[DFT-PBEsol] ordered AlAs0.25Sb0.75 in I-42m, #121: unit cell volume (16 atoms) = 439.4 Å³, volume per atom = 27.46 Å³
[DFT (r2SCAN)] MnNi5Ag6 in Immm: unit cell volume = 339.8 Å³, number of formula units Z = 2
[DFT-PBEsol] Cs2BaSrBi2 in P-4m2, #115: unit cell volume = 303.5 Å³, number of formula units Z = 1, volume per atom = 50.58 Å³
[DFT-PBEsol] HfAu5 in P-62m, #189: unit cell volume (Z = 1) = 104.3 Å³, volume per atom = 17.39 Å³
[DFT-PBE] ZrTiN2 in P4/mmm, #123: unit cell volume = 44.03 Å³, number of formula units Z = 1
[DFT-PBEsol] stannite-type Cu2HgGeS4: unit cell volume (Z = 2) = 314.4 Å³
[r²SCAN+rVV10] NbO2(CNO) in C2: unit cell volume = 354.2 Å³, number of formula units Z = 4, volume per atom = 14.76 Å³
[DFT (r2SCAN)] Al3NPSb in Cm, #8: unit cell volume (12 atoms) = 222.7 Å³
[MACE-MPA-0 (machine-learned potential)] CaSO3 (calcium sulfite) in P21/c, #14: unit cell volume = 280.9 Å³, number of atoms in the cell = 20
[DFT-PBEsol] Y4ZnAl3 in P4/mmm, #123: unit cell volume (8 atoms) = 179.6 Å³, volume per atom = 22.45 Å³
[DFT-PBE] ZrSiS (zirconium silicon sulfide) in P4/nmm, #129: unit cell volume = 103.0 Å³, number of atoms in the cell = 6, volume per atom = 17.16 Å³
[DFT-PBE] Hg2Ge2B4O11 in P1: unit cell volume = 460.4 Å³, number of atoms in the cell = 19
[DFT (r2SCAN)] orthorhombic Ti3Sn: unit cell volume (Z = 4) = 288.6 Å³, volume per atom = 18.04 Å³
[PET-OMAD-S (machine-learned potential)] β-molybdenum disilicide: unit cell volume (9 atoms) = 119.0 Å³
[MACE-MPA-0 (machine-learned potential)] HfTaAl in Ima2 (remark: doubtful: it relaxed to a cell whose proportions differ from the given one's by over 8%): unit cell volume = 225.3 Å³, number of atoms in the cell = 12
[DFT (LDA)] C14 YOs2: unit cell volume (12 atoms) = 207.8 Å³
[DFT-PBEsol] ordered Ga0.4Al0.6P in Cm, #8: unit cell volume (20 atoms) = 406.6 Å³
[r²SCAN+rVV10] C14H13IN2O5 in Cc, #9: unit cell volume (140 atoms) = 1417 Å³, volume per atom = 10.12 Å³
[MACE-MPA-0 (machine-learned potential)] BeHg3S4 in P-43m, #215: unit cell volume = 185.0 Å³, number of formula units Z = 1, volume per atom = 23.12 Å³
[r²SCAN+rVV10] BaCuGe in P63/mmc, #194: unit cell volume = 153.3 Å³, number of atoms in the cell = 6
[r²SCAN+D3(BJ)] CaZnOS (calcium zinc oxysulfide) in P63mc, #186: unit cell volume = 135.8 Å³, number of atoms in the cell = 8, volume per atom = 16.98 Å³
[rev-vdW-DF2] Ga7AlTeSe7 in P3m1: unit cell volume = 411.3 Å³, number of formula units Z = 1
[MACE-MPA-0 (machine-learned potential)] Ir2NiCuAl8 in C222: unit cell volume = 363.7 Å³, number of atoms in the cell = 24
[DFT (r2SCAN)] LiAl3 in P63/mmc, #194: unit cell volume (8 atoms) = 128.1 Å³